compound, symmetry, method, shear modulus [GPa], Young's modulus [GPa], Poisson ratio, density [g/cm³], hydrostatic bulk modulus [GPa], universal anisotropy index, experiment
Sn2Li5, R-3m, r2SCAN, 26.1, 61.4, 0.18, 3.58, 31.5, 3.1, density = 3.56 g/cm³